Computed values

NaH [Fm-3m] | r2SCAN+rVV10 | unit cell volume: 107.7 Å³ | number of atoms in the cell: 8
ZrTiSn [P-62m] | MACE-MPA-0 (machine-learned potential) | conventional cell volume: 187.6 Å³ | number of atoms in the cell: 9
rubidium hexafluoroscandate [Fm-3m] | MS0 | conventional cell volume: 807.2 Å³ | number of atoms in the cell: 40
Ca5(BO3)3F [Cm] | PBE | volume of the conventional unit cell (36 atoms): 465.5 Å³
Cs3NaBe2F8 [P-3m1] | r²SCAN | unit cell volume: 239.3 Å³ | number of atoms in the cell: 14 | volume per atom: 17.09 Å³
BaIrNiCu [R3m] | MACE-MPA-0 (machine-learned potential) | conventional cell volume (hexagonal axes): 262.1 Å³ | number of formula units Z: 3 | volume per atom: 21.84 Å³
In8Te3Se3S2 [Pm] | PBE+D3(BJ) | volume of the unit cell: 491.3 Å³ | number of atoms in the cell: 16
CaSnSe2 [P4/mmm] | PBEsol | cell volume V: 104.0 Å³ | number of formula units Z: 1 | volume per atom: 25.99 Å³
ScIn3O6 [R3] | PBEsol | cell volume (hexagonal axes, 30 atoms): 373.6 Å³ | volume per atom: 12.45 Å³
AgGaCl4 [P-42c] | r2SCAN+rVV10 | unit cell volume (Z = 2): 330.1 Å³
HfSTe [P2/m] | rev-vdW-DF2 | cell volume (6 atoms): 156.5 Å³
zirconium germanate [P-4m2] | MACE-MPA-0 (machine-learned potential) | volume of the unit cell (6 atoms): 66.26 Å³ | volume per atom: 11.04 Å³
In3PAs2 [P3m1] | PBE+D3(BJ) | unit cell volume: 166.7 Å³ | number of atoms in the cell: 6
Nb5Si3C [P63/mcm] | PBE | unit-cell volume (Z = 2): 266.8 Å³
CmTeCl [P4/nmm] | r2SCAN+rVV10 | unit cell volume (6 atoms): 157.8 Å³
antifluorite magnesium silicide | r²SCAN | volume of the conventional unit cell: 253.4 Å³ | number of atoms in the cell: 12
ZrPtSi [P4222] | PBEsol | unit cell volume: 227.9 Å³ | number of formula units Z: 4
Sr4Cd [Pm-3m] | vdW-DF2 | volume of the unit cell: 274.1 Å³ | number of atoms in the cell: 5
silver tetrachloroaurate [P21/c] | rev-vdW-DF2 | unit cell volume (Z = 2): 284.9 Å³
K3Ca12Bi4Se3I3Br6 [Pm-3n] | r²SCAN | volume of the conventional unit cell: 2037 Å³ | number of atoms in the cell: 62
C5H4O2N4 [P-1] | r2SCAN+rVV10 | unit cell volume: 624.6 Å³ | number of formula units Z: 4
La2Ni4GaAl3 [P-4m2] | AM05 | volume of the conventional unit cell: 171.1 Å³ | number of atoms in the cell: 10
zinc-blende ZnS [F-43m] | vdW-DF2 | volume of the conventional unit cell: 173.3 Å³ | number of atoms in the cell: 8 | volume per atom: 21.66 Å³
TlCeNiF6 [P-31c] | r2SCAN+U | cell volume V (Z = 2): 338.6 Å³
Gd3Sc3TeO12 [R3] | MACE-MPA-0 (machine-learned potential) | volume of the conventional unit cell (hexagonal axes, Z = 3): 747.3 Å³
IrNi11 [P-62m] | r²SCAN | unit cell volume (Z = 1): 131.3 Å³ | volume per atom: 10.94 Å³
Y2Au2Zn [Cmmm] | HSE06 | cell volume V (Z = 2): 228.3 Å³
Mn3Co [Pm-3m] | PBEsol (remark: doubtful) | volume of the conventional unit cell (Z = 1): 40.65 Å³ | volume per atom: 10.16 Å³
Pd4Sn3Si [R3] | PET-MAD-S 1.6 (machine-learned potential) | unit-cell volume (hexagonal axes): 428.8 Å³ | number of formula units Z: 3
MgAl2SiN4 [Pmn21] | rev-vdW-DF2 | cell volume V (16 atoms): 170.4 Å³
CaZn3SeTe3 [R3m] | PBEsol | volume of the conventional unit cell (hexagonal axes, 24 atoms): 709.2 Å³
CaB2S4 [R-3] | HSE06 | unit cell volume (hexagonal axes, 63 atoms): 1337 Å³